RPA, on RPBE's structures predicts that the (112) surface of PtCuZn2 (I4/mmm) (sites: 1) (remark: relaxed again to a volume 8% larger than its try's) has a hydrogen adsorption energy in the random phase approximation of -0.20 eV.